DFT results

Compound & Space group & Method & V/N [A^3/atom] \\
\hline
Ti$_2$FeH$_2$ & I4/mmm, No. 139 & PBEsol & 9.2 \\